[PET-OMat-S (machine-learned potential)] Ga2AlP2Sb (I-4m2, #119): bulk modulus K = 64 GPa